Calculated properties

DFT-r2SCAN gives rhombohedral Ta₆Cr₇ in No. 166 a mean Bader basin volume (Ta) of 16.2 Å³ and a mean Bader basin volume (Cr) of 13.1 Å³.
r2SCAN+U gives monoclinic NaCu₃F₇ in No. 15 a mean Bader basin volume (Na) of 8.6 Å³, a mean Bader basin volume (Cu) of 9.6 Å³ and a mean Bader basin volume (F) of 13.3 Å³.
DFT-r2SCAN gives Sr3Ge2B6O16 in P-1 a mean Bader basin volume (Sr) of 16.6 Å³, a mean Bader basin volume (Ge) of 7.6 Å³, a mean Bader basin volume (B) of 1.3 Å³ and a mean Bader basin volume (O) of 13.9 Å³.
r2SCAN+rVV10 gives monoclinic SrNb₄Se₈ in No. 12 a mean Bader basin volume (Sr) of 20.6 Å³, a mean Bader basin volume (Nb) of 13.9 Å³ and a mean Bader basin volume (Se) of 31.5 Å³.
DFT-r2SCAN predicts that monoclinic Gd₃ONS₂ in No. 12 has a mean Bader basin volume (Gd) of 16.4 Å³, a mean Bader basin volume (O) of 13.9 Å³, a mean Bader basin volume (N) of 17.8 Å³ and a mean Bader basin volume (S) of 29.8 Å³.